{"formula": "rhombohedral Mg2Zr2Zn15", "sg": "R-3m, No. 166", "xc": "DFT-r2SCAN", "unit cell volume (hexagonal axes, 57 atoms) [Å³]": 868.7}
{"formula": "orthorhombic Ru3Pt5", "sg": "Cmmm, No. 65", "xc": "DFT-r2SCAN", "unit cell volume (Z = 2) [Å³]": 234.2}
{"formula": "monoclinic Sc2OSe2", "sg": "C2/m, No. 12", "xc": "DFT-HSE06", "unit cell volume [Å³]": 405.8, "number of atoms in the cell": 20}
{"formula": "Rb3TeO3F3", "sg": "R3", "xc": "DFT-PBEsol", "unit cell volume (hexagonal axes, Z = 3) [Å³]": 570.2, "volume per atom [Å³]": 19.01}
{"formula": "orthorhombic Al4N2PSb", "sg": "Amm2, No. 38", "xc": "DFT-PBEsol", "unit cell volume [Å³]": 255.7, "number of formula units Z": 2, "volume per atom [Å³]": 15.98}
{"formula": "LiLu2CuSe4", "sg": "P2/m", "xc": "r2SCAN+rVV10", "unit cell volume [Å³]": 350.2, "number of formula units Z": 2}
{"formula": "MgCdHg2S4", "sg": "P-4m2", "xc": "DFT-HSE06", "unit cell volume [Å³]": 200.1, "number of atoms in the cell": 8}
{"formula": "hexagonal TmMn6Ga2Sn4", "sg": "P6/mmm, No. 191", "xc": "DFT-r2SCAN", "unit cell volume [Å³]": 234.0, "number of formula units Z": 1}
{"formula": "hexagonal lanthana", "sg": "P-3m1, No. 164", "xc": "SevenNet-0 (machine-learned potential)", "unit cell volume [Å³]": 83.08, "number of formula units Z": 1}
{"formula": "Sr2Ag3Sn", "sg": "Cm", "xc": "DFT-r2SCAN", "unit cell volume (12 atoms) [Å³]": 319.1, "volume per atom [Å³]": 26.59}
{"formula": "cubic Ba8Sc3HfTa4O24", "sg": "Pm-3m, No. 221", "xc": "DFT-r2SCAN", "unit cell volume (Z = 1) [Å³]": 560.8}
{"formula": "orthorhombic Ca2MnPt2", "sg": "Immm, No. 71", "xc": "DFT-r2SCAN", "unit cell volume (10 atoms) [Å³]": 214.7}
{"formula": "rhombohedral BaHgO2", "sg": "R-3m, No. 166", "xc": "r2SCAN+rVV10", "unit cell volume (hexagonal axes, 12 atoms) [Å³]": 280.5}
{"formula": "trigonal HgCuSTe", "sg": "P3m1, No. 156", "xc": "PBE+D4", "unit cell volume [Å³]": 99.66, "number of atoms in the cell": 4, "volume per atom [Å³]": 24.91}
{"formula": "Ti3AuN", "sg": "Pm-3m", "xc": "DFT-HSE06", "unit cell volume [Å³]": 68.89, "number of atoms in the cell": 5, "volume per atom [Å³]": 13.78}
{"formula": "Ca2La4In2SO", "sg": "I4/mmm", "xc": "DFT-PBEsol", "unit cell volume [Å³]": 548.5, "number of formula units Z": 2}
{"formula": "tetragonal TaCo3Al2", "sg": "P4/mmm, No. 123", "xc": "MACE-MPA-0 (machine-learned potential)", "unit cell volume [Å³]": 75.18, "number of formula units Z": 1, "volume per atom [Å³]": 12.53}
{"formula": "hexagonal Pd3In", "sg": "P63/mmc, No. 194", "xc": "DFT-r2SCAN", "unit cell volume [Å³]": 128.1, "number of atoms in the cell": 8}
{"formula": "NbPd6Zn", "sg": "P4/mmm", "xc": "DFT-HSE06", "unit cell volume [Å³]": 119.4, "number of formula units Z": 1}
{"formula": "trigonal Ga2AlPAs2", "sg": "P3m1, No. 156", "xc": "PET-MAD-S 1.6 (machine-learned potential)", "unit cell volume (6 atoms) [Å³]": 132.0, "volume per atom [Å³]": 22.00}
{"formula": "orthorhombic AgZn3InS5", "sg": "C2221, No. 20", "xc": "DFT-r2SCAN", "unit cell volume [Å³]": 856.8, "number of formula units Z": 4, "volume per atom [Å³]": 21.42}
{"formula": "orthorhombic In2B3N2Sb3", "sg": "Imm2, No. 44", "xc": "DFT-PBEsol", "unit cell volume [Å³]": 345.9, "number of atoms in the cell": 20}
{"formula": "hexagonal Hf4B2GeZn", "sg": "P-6m2, No. 187", "xc": "DFT-r2SCAN", "unit cell volume [Å³]": 137.0, "number of formula units Z": 1, "volume per atom [Å³]": 17.13}
{"formula": "orthorhombic MgCdZn2S4", "sg": "Amm2, No. 38", "xc": "DFT-r2SCAN", "unit cell volume [Å³]": 364.9, "number of formula units Z": 2, "volume per atom [Å³]": 22.81}
{"formula": "rhombohedral InGaO3", "sg": "R-3, No. 148", "xc": "PET-OMat-S (machine-learned potential)", "unit cell volume (hexagonal axes) [Å³]": 348.7, "number of formula units Z": 6, "volume per atom [Å³]": 11.62}
{"formula": "hexagonal Ni3Cu3Sn2", "sg": "P-6m2, No. 187", "xc": "DFT-PBE", "unit cell volume [Å³]": 112.7, "number of atoms in the cell": 8}
{"formula": "orthorhombic Ca2ScTaO6", "sg": "Pmm2, No. 25", "xc": "SCAN", "unit cell volume (10 atoms) [Å³]": 131.2}
{"formula": "rhombohedral Sn4SF6", "sg": "R3, No. 146", "xc": "optB86b-vdW", "unit cell volume (hexagonal axes, 33 atoms) [Å³]": 632.9, "volume per atom [Å³]": 19.18}
{"formula": "monoclinic MoPt2Se4Te2", "sg": "C2/m, No. 12", "xc": "optPBE-vdW", "unit cell volume (Z = 2) [Å³]": 439.5}
{"formula": "hexagonal titanium monosulfide (TiS)", "sg": "P-6m2, No. 187", "xc": "mBEEF", "unit cell volume (Z = 1) [Å³]": 29.53, "volume per atom [Å³]": 14.76}
{"formula": "Ge2BiGaS5", "sg": "P3m1", "xc": "rev-vdW-DF2", "unit cell volume (9 atoms) [Å³]": 191.0}
{"formula": "tetragonal K2IrMoO6", "sg": "P4/mmm, No. 123", "xc": "DFT-r2SCAN", "unit cell volume [Å³]": 119.6, "number of formula units Z": 1}